Simulation summary

Cl₂CuO₁₂Te₄Zn₄ [#2] | DFT-r2SCAN | unit cell volume: 374.7 Å³ | number of formula units Z: 1 | volume per atom: 16.29 Å³
F₂Fe₂OPb₂S₂ [#139] | DFT-HSE06 | unit cell volume: 302.1 Å³ | number of formula units Z: 2
alpha-calcium | AM05 | volume of the unit cell (4 atoms): 165.0 Å³
Hg₃IrO₆ [#148] | DFT-r2SCAN | volume of the conventional unit cell (hexagonal axes): 904.2 Å³ | number of atoms in the cell: 60
NZP-type As₃KO₁₂Zr₂ | r2SCAN+rVV10 | cell volume (hexagonal axes): 1757 Å³ | number of atoms in the cell: 108
AsBa₂La₂NaS₄ [#12] | DFT-r2SCAN | cell volume (Z = 2): 596.2 Å³ | volume per atom: 29.81 Å³
Nb2Se5 [I4/mmm] | SevenNet-0 (machine-learned potential) | unit cell volume: 572.5 Å³ | number of formula units Z: 2 | volume per atom: 40.89 Å³
Ba₄La₈O₂₀SnZn₃ [#3] | r2SCAN+U | volume of the unit cell: 570.6 Å³ | number of atoms in the cell: 36
Co₈Mo₂NiTa [#25] | DFT-PBE | unit cell volume (Z = 1): 141.1 Å³
Zn2SeO [P-4m2] | LAK | volume of the unit cell: 137.1 Å³ | number of atoms in the cell: 8 | volume per atom: 17.14 Å³
BeZn4SeTe4 [Imm2] | PET-OMat-S+D3(BJ) (machine-learned potential) | volume of the unit cell (20 atoms): 514.5 Å³
N₈Si₃Zr₃ [#146] | PET-OMAD-S (machine-learned potential) | unit cell volume (hexagonal axes, 42 atoms): 487.3 Å³ | volume per atom: 11.60 Å³
CuH₂Pd₂ [#139] | DFT-r2SCAN | cell volume V: 93.50 Å³ | number of formula units Z: 2 | volume per atom: 9.350 Å³
AsAuKRb [#11] | DFT-r2SCAN | conventional cell volume: 249.9 Å³ | number of formula units Z: 2 | volume per atom: 31.24 Å³
C₁₅H₁₇N₃O₅ [#4] | r2SCAN+rVV10 | volume of the unit cell: 720.8 Å³ | number of atoms in the cell: 80
Cu₂MgSnTe₄ [#121] | DFT-r2SCAN | volume of the unit cell (Z = 2): 479.0 Å³
LiO₂RbZn [#12] | MACE-MPA-0 (machine-learned potential) | conventional cell volume: 289.0 Å³ | number of atoms in the cell: 20
ReS₄Sn [#12] | r2SCAN+rVV10 | volume of the conventional unit cell (Z = 2): 256.2 Å³ | volume per atom: 21.35 Å³
Ca₃Mn₂O₇ [#139] | DFT-r2SCAN | unit cell volume (24 atoms): 263.8 Å³
Au₄IN [#119] | DFT-r2SCAN | conventional cell volume (Z = 2): 239.5 Å³
MnP-type rhodium silicide | SevenNet-0 (machine-learned potential) | unit cell volume: 112.0 Å³ | number of formula units Z: 4 | volume per atom: 14.00 Å³
Ti2HfRh3 [P4/mmm] | SevenNet-l3i5 (machine-learned potential) | unit cell volume: 95.11 Å³ | number of formula units Z: 1
AuBa₄Pt₂Zn [#187] | SevenNet-0 (machine-learned potential) | unit-cell volume: 320.9 Å³ | number of atoms in the cell: 8
Al₅V [#182] | DFT (LDA) | unit cell volume: 175.6 Å³ | number of atoms in the cell: 12
Al₁₁As₇Te₆ [#216] | DFT-HSE06 | volume of the conventional unit cell (192 atoms): 5213 Å³
Sr4CdS5 [I4/mmm] | DFT-PBEsol | unit cell volume (Z = 2): 506.1 Å³ | volume per atom: 25.31 Å³
carbon dioxide [#60] | DFT (LDA) | volume of the conventional unit cell: 141.1 Å³ | number of atoms in the cell: 12
Cs₃Te₄V [#217] | HSE03 | volume of the conventional unit cell: 777.5 Å³ | number of formula units Z: 2
Co₂Ga₅Hf [#139] | DFT-r2SCAN | volume of the unit cell (16 atoms): 227.5 Å³
BaGd2ZnS5 [I4/mcm] | DFT-PBE | cell volume V: 821.9 Å³ | number of formula units Z: 4 | volume per atom: 22.83 Å³
NiGeO2 [P1] | DFT-HSE06 | conventional cell volume: 104.2 Å³ | number of atoms in the cell: 8
CuGa₃Pr [#107] | DFT-r2SCAN | cell volume V (10 atoms): 185.9 Å³ | volume per atom: 18.59 Å³